Simulation summary

| Formula | Space group | Functional | Constant-pressure heat capacity at 300 K from a machine-learning potential [J/(mol K)] |
|---|---|---|---|
| YZrTi$_2$Si$_2$ | P4/nmm | PET-OMat, quasi-harmonic to first order, at constant pressure, on a structure that the potential relaxed and DFT didn't | 138.6 |